r2SCAN+rVV10 gives BaCeAlS4 [P21/m] a cell volume (14 atoms) of 354.5 Å³ and a volume per atom of 25.32 Å³.